AlGa3N4 (Cc) | GFN1-xTB (tight binding) | unit cell volume: 409.6 Å³ | number of formula units Z: 4
Nb4WC2N3 (P-6m2) | r2SCAN+SOC | unit cell volume: 108.8 Å³ | number of atoms in the cell: 10 | volume per atom: 10.88 Å³
RbNaBr₂ (#166) | r2SCAN+rVV10 | unit cell volume (hexagonal axes, 12 atoms): 387.4 Å³
rock-salt YS (Fm-3m) | DFT-PBEsol | unit cell volume (Z = 4): 162.7 Å³ | volume per atom: 20.34 Å³
Mn₂BiSb₃ (#42) | DFT-r2SCAN | unit cell volume (24 atoms): 544.8 Å³
Ba3NiO4 (R-3c) | PET-OMat-S (machine-learned potential) | unit cell volume (hexagonal axes, Z = 6): 922.3 Å³
SnO₂ (#61) | HSE06+D3 | unit cell volume (Z = 8): 255.4 Å³
YNbCS (#160) | PET-OMat-S (machine-learned potential) | unit cell volume (hexagonal axes): 191.4 Å³ | number of atoms in the cell: 12 | volume per atom: 15.95 Å³
PdIn₂ (#225) | DFT-HSE06 | unit cell volume (Z = 4): 262.6 Å³ | volume per atom: 21.88 Å³
CaSnZr₂Se₆ (#123) | SevenNet-l3i5 (machine-learned potential) | unit cell volume: 289.6 Å³ | number of atoms in the cell: 10
SiSe₂ (#122) | DFT-r2SCAN | unit cell volume (Z = 4): 317.5 Å³
Bi3SbTe6 (R3m) | rev-vdW-DF2 | unit cell volume (hexagonal axes): 1027 Å³ | number of atoms in the cell: 30
KInP₂S₆ (#44) | DFT-PBEsol | unit cell volume: 480.5 Å³ | number of atoms in the cell: 20 | volume per atom: 24.03 Å³
Cd₂Zn₂Se₃Te (#5) | PBE0 | unit cell volume: 436.1 Å³ | number of formula units Z: 2
Cr₇Si (#200) | DFT-PBEsol | unit cell volume: 89.91 Å³ | number of formula units Z: 1 | volume per atom: 11.24 Å³
La₂Pd₃InGe₄ (#115) | DFT-r2SCAN | unit cell volume: 203.5 Å³ | number of atoms in the cell: 10 | volume per atom: 20.35 Å³
SrPtSi₃ (#107) | OFR2 | unit cell volume (Z = 2): 183.5 Å³
TaAl₂ (#59) | optB88-vdW | unit cell volume (Z = 2): 102.8 Å³
BaCu₂Sb₂Se₆ (#2) | DFT-r2SCAN | unit cell volume (11 atoms): 352.0 Å³
Sr₉Lu₂Bi₂Se₉ (#12) | DFT-r2SCAN | unit cell volume: 1352 Å³ | number of atoms in the cell: 44
usovite-type Ba₂CaCuFe₂F₁₄ | r2SCAN+U | unit cell volume: 1095 Å³ | number of formula units Z: 4
CsAs₃O₈ (#147) | DFT-HSE06 | unit cell volume (Z = 1): 193.3 Å³
Pt₅Al₃ (#55) | DFT-PBEsol | unit cell volume: 230.2 Å³ | number of atoms in the cell: 16
LaZrSb3 (Pbcm) | r2SCAN+rVV10 | unit cell volume: 564.2 Å³ | number of formula units Z: 4 | volume per atom: 28.21 Å³
BN (P-6m2) | rev-vdW-DF2 | unit cell volume (Z = 2): 35.52 Å³
Rh₃Co₄Ni (#6) | MACE-MPA-0 (machine-learned potential) | unit cell volume (Z = 1): 99.70 Å³
SrLaAlGeO₆ (#99) | DFT-PBEsol | unit cell volume (Z = 1): 109.5 Å³
Ga7AlP8 (F-43m) | r2SCAN+rVV10 | unit cell volume: 1288 Å³ | number of formula units Z: 4
Cs₂PbCl₆ (#164) | DFT-HSE06 | unit cell volume (9 atoms): 307.7 Å³
NiRhAl₂ (#123) | DFT-r2SCAN | unit cell volume: 50.04 Å³ | number of atoms in the cell: 4
kesterite Ag₂ZnSnS₄ | PET-OMat-S (machine-learned potential) | unit cell volume: 377.3 Å³ | number of atoms in the cell: 16
HfTiTaN3 (P3m1) | DFT (LDA) | unit cell volume (Z = 1): 61.26 Å³